| formula | space group | case | method | result |
|---|---|---|---|---|
| Rb3U3Ge2O13 | P-62c | (10-10) surface | r2SCAN+U | H2O adsorption energy at a metal or metalloid cation site -0.66 eV; CO adsorption energy at a metal or metalloid cation site -0.28 eV; E_ads(CO) − E_ads(H2O) on a metal or metalloid ion 0.37 eV |
| ilmenite-type zinc metatitanate(0001) surface | R-3 | on: cation | r2SCAN+U | H2O adsorption energy at a metal or metalloid cation site -0.82 eV; NH3 adsorption energy at a metal or metalloid cation site -1.10 eV; E_ads(H2O) − E_ads(NH3) on a metal or metalloid ion 0.27 eV |